DFT results

crystal  space group  functional  result
Br2CaSb2  #166  vdW-DF3-opt2  unit cell volume (hexagonal axes, 15 atoms) 506.7 Å³; volume per atom 33.78 Å³
AlInO3  #160  MACE-MPA-0+D3(BJ) (machine-learned potential)  unit cell volume (hexagonal axes, 30 atoms) 345.8 Å³; volume per atom 11.53 Å³
Ac2LiSe6U  #146  r²SCAN+rVV10  cell volume (hexagonal axes, Z = 3) 842.1 Å³
Ag5Nb  #123  MACE-MPA-0 (machine-learned potential)  unit cell volume 107.2 Å³; number of atoms in the cell 6